{"formula": "molybdenum monocarbide", "sg": "P63/mmc", "case": "in the MoN lattice", "xc": "DFT (PBEsol)", "compression modulus [GPa]": 436}
{"formula": "La4FeGa3O12", "sg": "P-1", "case": "T = 300 K", "xc": "r2SCAN+U", "cubic anharmonicity of the forces at classical thermal amplitudes as a percentage of the harmonic term": 14, "percentage of the inverse lifetime of heat-carrying phonons due to four-phonon collisions": 8, "percentage of lattice thermal conductivity from wave-like tunnelling": 14}
{"formula": "Tl3La(BO3)4", "sg": "R32", "xc": "r2SCAN meta-GGA", "in-plane electron effective mass m*ab [m₀]": 0.53, "effective electron mass in the c direction [m₀]": 0.75}
{"formula": "Y6SnSe5", "sg": "C2/m", "xc": "r2SCAN+rVV10", "PDOS(EF) of yttrium 4d orbitals per eV per atom of Y": 0.63, "PDOS(EF) of tin 5s orbitals per eV per atom of Sn": 0.004, "PDOS(EF) of tin 5p orbitals per eV per atom of Sn": 0.17, "PDOS(EF) of selenium 4p orbitals per eV per atom of Se": 0.065}
{"formula": "amorphous La0.7Lu0.3O1.09N0.27 on 4H-SiC", "xc": "dielectric-dependent PBE0", "remark": "a learned potential made the glass", "theoretical electronic band gap of the insulating layer [eV]": 3.499}
{"formula": "tetragonal MnPd(001) on cubic RuS2(100)", "xc": "r2SCAN+rVV10", "remark": "this method failed a lab check: work of separation", "work per unit area to separate the interface into two free surfaces [J m⁻²]": 2.35}
{"formula": "CaMg3Rh2", "sg": "P6/mmm", "xc": "r2SCAN meta-GGA", "resistivity × MFP, worst axis [×10⁻¹⁶ Ω m²]": 27.6}
{"formula": "HfRuIrAl", "sg": "F-43m", "xc": "HSE06 + SOC", "intrinsic Seebeck coefficient at 300 K [μV/K]": 154, "intrinsic Seebeck coefficient at 600 K [μV/K]": 51, "intrinsic Seebeck coefficient at 900 K [μV/K]": 27}